* YBi$_{2}$O$_{4}$Cl (P4/mmm, tetragonal): DFT-LDA volume of the unit cell (8 atoms) 128.0 Å³
* MgSnO2 (Imma): PET-OMAD-S+D3(BJ) (machine-learned potential) cell volume 244.4 Å³, number of atoms in the cell 16